Computed values

According to r²SCAN, rhombohedral CeAlCO (space group #166) has a volume of the conventional unit cell (hexagonal axes, Z = 6) of 349.9 Å³.

According to r²SCAN, rhombohedral Zr4C3H2 (space group #166) has a cell volume (hexagonal axes) of 317.5 Å³ and a number of formula units Z of 3.

According to optB88-vdW, orthorhombic Ga3PAsSb (space group #44) has a unit cell volume of 295.4 Å³, a number of formula units Z of 2 and a volume per atom of 24.61 Å³.

According to PET-OMat-S (machine-learned potential), monoclinic Pt2Ni3Cu5 (space group #12) has a volume of the unit cell of 245.8 Å³ and a number of formula units Z of 2.

At the vdW-DF3-opt1 level, orthorhombic Al2InGaP3Sb (space group #38) shows a conventional cell volume of 378.3 Å³, a number of formula units Z of 2 and a volume per atom of 23.65 Å³.

According to MACE-MPA-0 (machine-learned potential), tetragonal Ba2PbTiO6 (space group #123) has a volume of the unit cell of 147.5 Å³ and a number of atoms in the cell of 10.

According to GGA-PBEsol, orthorhombic ZnCd3Te4 (space group #38) has a cell volume (16 atoms) of 520.4 Å³.

At the MACE-MPA-0 (machine-learned potential) level, rhombohedral Nb2CuAl3 (space group #166) shows a volume of the unit cell (hexagonal axes, 18 atoms) of 276.2 Å³.

According to r²SCAN+rVV10, BaCa3Ti4O12 (space group Pm) has a cell volume V (20 atoms) of 231.4 Å³ and a volume per atom of 11.57 Å³.

According to GGA-PBE, cubic HfNb3N4 (space group #221) has a cell volume V of 88.01 Å³ and a number of formula units Z of 1.

At the revPBE+D3 level, cubic Laves phase HfCo2 shows a unit cell volume (24 atoms) of 313.4 Å³ and a volume per atom of 13.06 Å³.

According to GGA-PBEsol, tetragonal Rb2MgCl2Br2 (space group #139) has a cell volume of 420.1 Å³ and a number of atoms in the cell of 14.

At the r²SCAN level, double perovskite Ca2ScSbO6 shows a volume of the conventional unit cell (Z = 2) of 243.4 Å³.

At the HSE level, SrRu2GeAs (space group I4mm) shows a unit cell volume (Z = 2) of 189.7 Å³.

At the PET-MAD-S 1.6 (machine-learned potential) level, Sr2HfTiO6 (space group Fm-3m) shows a unit cell volume of 515.6 Å³ and a number of atoms in the cell of 40.

According to r²SCAN, rhombohedral YOF (space group R-3m) has a unit cell volume (hexagonal axes, Z = 6) of 236.0 Å³.

At the r²SCAN level, Mo3Ag (space group Cmmm) shows a unit cell volume (Z = 2) of 128.0 Å³.

According to MACE-MPA-0 (machine-learned potential), Chevrel-phase Mo6LaSe8 has a unit cell volume (hexagonal axes, 45 atoms) of 969.1 Å³.

At the r²SCAN level, tetragonal ZnSnBi2 (space group #122) shows a volume of the unit cell (Z = 4) of 555.2 Å³.

According to PBE+D3(BJ), trigonal Ti3SSe5 (space group #156) has a volume of the conventional unit cell of 180.4 Å³, a number of formula units Z of 1 and a volume per atom of 20.04 Å³.

According to PW91, tetragonal ZrTaSi2 (space group #123) has a conventional cell volume of 72.91 Å³ and a number of atoms in the cell of 4.

At the MS-B86bl level, cubic Se (space group #221) shows a cell volume (1 atom) of 22.10 Å³.

According to GGA-PBE, PdPt5Ge3 (space group Amm2) has a volume of the conventional unit cell of 285.6 Å³ and a number of formula units Z of 2.

At the r²SCAN+D3(BJ) level, Sc2H2FBr3 (space group P3m1) shows a conventional cell volume of 134.4 Å³ and a number of atoms in the cell of 8.